Crystal, Space group, Functional, Result
CdSiP2, I-42d, "PBEsol, with HSE06's band energies", "relative contribution of acoustic modes to the resistivity of holes, to the nearest 5% 10 %; momentum scattering time of holes 80 fs; mobility of holes in the c direction for tetragonal, trigonal or hexagonal symmetry 420 cm²/(V s); mobility of holes along the most favourable axis, computed using full matrix elements 420 cm²/(V s); p-type Seebeck coefficient magnitude predicted by that model for 10¹⁸ carriers/cm³ 350 μV K⁻¹; density of states effective mass m*d of holes from HSE06 bands 0.44 m_e"
B3 beryllium selenide, -, "PBEsol, with HSE06's band energies", "relative contribution of acoustic modes to the resistivity of holes, to the nearest 5% 25 %; momentum scattering time of holes 110 fs; mobility of holes along the most favourable axis, computed using full matrix elements 350 cm²/(V s); p-type Seebeck coefficient magnitude predicted by that model for 10¹⁸ carriers/cm³ 420 μV K⁻¹; density of states effective mass m*d of holes from HSE06 bands 0.86 m_e; p-type weighted mobility μp(md*/m0)^(3/2) 290 cm²/(V s)"